DFT results

## tetragonal TaSi2 (tantalum disilicide) [I4/mmm]
DFT (r2SCAN) results
cell volume: 87.17 Å³
number of atoms in the cell: 6
volume per atom: 14.53 Å³

## hexagonal FeKGeO4 [P63]
DFT (r2SCAN) results
cell volume (14 atoms): 228.9 Å³

## SnAsS3 [R-3]
r2SCAN+rVV10 results
cell volume (hexagonal axes, Z = 6): 763.3 Å³

## rhombohedral PaHBr2 [R3m]
r2SCAN+rVV10 results
cell volume (hexagonal axes): 278.8 Å³
number of atoms in the cell: 12

## tetragonal IrCoSc2 [P4/mmm]
DFT (r2SCAN) results
cell volume: 64.60 Å³
number of atoms in the cell: 4

## triclinic Ag2KSbS3 [P-1]
vdW-DF-cx results
cell volume (Z = 4): 671.2 Å³

## AuNbF6 [R-3]
DFT (r2SCAN) results
cell volume (hexagonal axes): 388.8 Å³
number of formula units Z: 3

## monoclinic CoSO4F [C2/c]
PBE+U results
cell volume: 348.6 Å³
number of atoms in the cell: 28